HfSi₂C₃ in P3m1, trigonal was studied in DFT (PBEsol), where its conventional cell volume equals 76.05 Å³ and its number of formula units Z equals 1.
TeCl in C2/m, monoclinic was studied in DFT-LDA, where its unit-cell volume (16 atoms) equals 434.4 Å³.